With r2SCAN, we obtain for Sr2PtAlO6 (P-1) a phonon entropy at 50 K of 13 J/(mol K), a phonon entropy at 100 K of 53 J/(mol K), a phonon entropy at 200 K of 141 J/(mol K), a phonon entropy at 298 K of 213 J/(mol K), a phonon entropy at 600 K of 366 J/(mol K) and a phonon entropy at 1000 K of 488 J/(mol K). With r2SCAN+U, we obtain for Ba3CrHf2O9 (C2/m) a phonon entropy at 50 K of 26 J/(mol K), a phonon entropy at 100 K of 94 J/(mol K), a phonon entropy at 200 K of 236 J/(mol K), a phonon entropy at 298 K of 350 J/(mol K), a phonon entropy at 600 K of 584 J/(mol K) and a phonon entropy at 1000 K of 768 J/(mol K). With r2SCAN, we obtain for c-Si a phonon entropy at 50 K of 0.7 J/(mol K), a phonon entropy at 100 K of 3.7 J/(mol K), a phonon entropy at 200 K of 11.5 J/(mol K), a phonon entropy at 298 K of 18.6 J/(mol K), a phonon entropy at 600 K of 34.0 J/(mol K) and a phonon entropy at 1000 K of 46.2 J/(mol K). When it is measured, the standard entropy is 18.83 J/(mol K) (298.15 K). Calculations on O4TaV (P2/c) with r2SCAN+U yield a phonon entropy at 50 K of 4.8 J/(mol K), a phonon entropy at 100 K of 21.0 J/(mol K), a phonon entropy at 200 K of 63.0 J/(mol K), a phonon entropy at 298 K of 102.6 J/(mol K), a phonon entropy at 600 K of 190.8 J/(mol K) and a phonon entropy at 1000 K of 263.4 J/(mol K). Calculations on B6Nb5 (Cmmm) with r2SCAN yield a phonon entropy at 50 K of 3 J/(mol K), a phonon entropy at 100 K of 25 J/(mol K), a phonon entropy at 200 K of 95 J/(mol K), a phonon entropy at 298 K of 162 J/(mol K), a phonon entropy at 600 K of 319 J/(mol K) and a phonon entropy at 1000 K of 451 J/(mol K). Calculations on Ta4Rh5Sb5 (I-4) with r2SCAN yield a phonon entropy at 50 K of 41 J/(mol K), a phonon entropy at 100 K of 151 J/(mol K), a phonon entropy at 200 K of 342 J/(mol K), a phonon entropy at 298 K of 469 J/(mol K), a phonon entropy at 600 K of 706 J/(mol K) and a phonon entropy at 1000 K of 883 J/(mol K). With r2SCAN, we obtain for As2GeZn (P-4m2) a phonon entropy at 50 K of 14.8 J/(mol K), a phonon entropy at 100 K of 44.8 J/(mol K), a phonon entropy at 200 K of 96.4 J/(mol K), a phonon entropy at 298 K of 132.4 J/(mol K), a phonon entropy at 600 K of 199.6 J/(mol K) and a phonon entropy at 1000 K of 250.0 J/(mol K). In the lab, As2GeZn (I-42d) shows a standard entropy of 150.7 J/(mol K). Calculations on Nb2BN (Cmcm) with r2SCAN yield a phonon entropy at 50 K of 2.0 J/(mol K), a phonon entropy at 100 K of 12.8 J/(mol K), a phonon entropy at 200 K of 41.6 J/(mol K), a phonon entropy at 298 K of 68.0 J/(mol K), a phonon entropy at 600 K of 126.8 J/(mol K) and a phonon entropy at 1000 K of 175.2 J/(mol K). Calculations on AgCuGa2Se2Te2 (C2) with r2SCAN+rVV10 yield a phonon entropy at 50 K of 56.0 J/(mol K), a phonon entropy at 100 K of 134.4 J/(mol K), a phonon entropy at 200 K of 248.8 J/(mol K), a phonon entropy at 298 K of 324.0 J/(mol K), a phonon entropy at 600 K of 460.0 J/(mol K) and a phonon entropy at 1000 K of 561.6 J/(mol K). With r2SCAN, we obtain for O6SnSr4 (R-3c) a phonon entropy at 50 K of 21 J/(mol K), a phonon entropy at 100 K of 77 J/(mol K), a phonon entropy at 200 K of 188 J/(mol K), a phonon entropy at 298 K of 275 J/(mol K), a phonon entropy at 600 K of 451 J/(mol K) and a phonon entropy at 1000 K of 587 J/(mol K). With r2SCAN+U+rVV10, we obtain for CoMoO6Te (P2_12_12) a phonon entropy at 50 K of 15.3 J/(mol K), a phonon entropy at 100 K of 53.1 J/(mol K), a phonon entropy at 200 K of 129.6 J/(mol K), a phonon entropy at 298 K of 191.7 J/(mol K), a phonon entropy at 600 K of 324.9 J/(mol K) and a phonon entropy at 1000 K of 433.8 J/(mol K). With r2SCAN, we obtain for Al17Mg2 (R-3m) a phonon entropy at 50 K of 49 J/(mol K), a phonon entropy at 100 K of 167 J/(mol K), a phonon entropy at 200 K of 393 J/(mol K), a phonon entropy at 298 K of 559 J/(mol K), a phonon entropy at 600 K of 872 J/(mol K) and a phonon entropy at 1000 K of 1112 J/(mol K).